First-principles data

1. DyHBr2 in P63/mmc: rVV10 unit cell volume 178.7 Å³, number of formula units Z 2
2. Ga2SnGeTe2 in R3m: r2SCAN+rVV10 unit cell volume (hexagonal axes) 537.7 Å³, number of formula units Z 3
3. Ga2Cu3Sb3 in P21/c: r2SCAN+rVV10 unit cell volume (Z = 8) 1356 Å³
4. PbCdPSb in I212121: PET-OMat-S (machine-learned potential) unit cell volume 521.1 Å³, number of atoms in the cell 16
5. SnTi2Pb3O9 in Cm: DFT-PBEsol unit cell volume 385.2 Å³, number of formula units Z 2
6. KTl3F6 in Fm-3m: hybrid DFT (HSE06) unit cell volume 816.0 Å³, number of formula units Z 4
7. ZrSiC2 in P63mc: AM05 unit cell volume (Z = 2) 105.1 Å³, volume per atom 13.14 Å³
8. Ga2Sc6N in Fm-3m: DFT (r2SCAN) unit cell volume 676.1 Å³, number of formula units Z 4
9. InScS3 in R3m: optB86b-vdW unit cell volume (hexagonal axes, 15 atoms) 348.0 Å³, volume per atom 23.20 Å³
10. FeBi2LiS5 in P2/m: DFT (r2SCAN) unit cell volume 437.2 Å³, number of formula units Z 2
11. SnPb3Se2Te2 in P4/mmm: GFN1-xTB (tight binding) unit cell volume 217.0 Å³, number of atoms in the cell 8
12. Co2Fr5O7 in Fmmm: r2SCAN+U unit cell volume 1513 Å³, number of atoms in the cell 56, volume per atom 27.02 Å³
13. Cu5Ni in C2/m: SevenNet-l3i5 (machine-learned potential) unit cell volume 139.7 Å³, number of formula units Z 2
14. TaSi4C5 in P3m1: hybrid DFT (HSE06) unit cell volume 110.9 Å³, number of formula units Z 1, volume per atom 11.09 Å³
15. LaPd2P2 in I4/mmm: DFT-PBEsol unit cell volume 170.8 Å³, number of atoms in the cell 10
16. Co5Ru in P-62m: DFT (r2SCAN) unit cell volume 68.13 Å³, number of atoms in the cell 6
17. ZnSnO2 in P4mm: PBE+D3 unit cell volume 68.19 Å³, number of formula units Z 1
18. ZnBe2CdS4 in P3m1: SevenNet-l3i5 (machine-learned potential) unit cell volume (8 atoms) 147.3 Å³
19. MgReSbBi in I4/mmm: optB88-vdW unit cell volume (Z = 4) 385.1 Å³
20. GaCa in Pnma: DFT (r2SCAN) unit cell volume 209.2 Å³, number of formula units Z 4
21. Sr in Fm-3m: SCAN unit cell volume 224.8 Å³, number of atoms in the cell 4
22. Pb3P4O13 in P1: DFT (r2SCAN) unit cell volume 279.6 Å³, number of formula units Z 1
23. TiCu4 in Pnma: DFT (r2SCAN) unit cell volume 246.7 Å³, number of formula units Z 4
24. AgSi2 in I4/mcm: DFT (r2SCAN) unit cell volume 204.7 Å³, number of atoms in the cell 12
25. BiLa6S12 in R-3: MACE-MPA-0 (machine-learned potential) unit cell volume (hexagonal axes) 1573 Å³, number of formula units Z 3
26. PdNiMnSe6 in P312: rev-vdW-DF2 (remark: not the ground state) unit cell volume (9 atoms) 173.3 Å³
27. LaTh3Al8 in Cmcm: DFT (r2SCAN) unit cell volume (Z = 4) 1106 Å³
28. Bi10NbTiLa6 in P-31m: PET-OMat-S (machine-learned potential) unit cell volume 544.0 Å³, number of atoms in the cell 18
29. LiOH·H2O in P1: r2SCAN+rVV10 unit cell volume 88.80 Å³, number of atoms in the cell 12, volume per atom 7.400 Å³
30. CdNaRbTe2 in Cm: DFT-PBEsol unit cell volume 1382 Å³, number of atoms in the cell 40
31. Be2GeSiP4 in I-4: hybrid DFT (HSE06) unit cell volume 271.5 Å³, number of formula units Z 2
32. CsVO3 in Pbcm: DFT-PBE unit cell volume 457.8 Å³, number of atoms in the cell 20